amorphous SiO2/predominantly crystalline HfO2 with an oxide layer of 50% dysprosium and 50% strontium / r²SCAN (remark: a learned potential made the glass) / threshold voltage shift: -0.905 V / added stack thickness Δt: 2.519 angstrom / energy per cation relative to the crystalline oxide: -0.606 eV
amorphous SiO2/predominantly crystalline HfO2 with an oxide layer of 75% strontium and 25% indium / r²SCAN (remark: a learned potential made the glass) / threshold voltage shift: -1.067 V / added stack thickness Δt: 2.455 angstrom / energy per cation relative to the crystalline oxide: -0.773 eV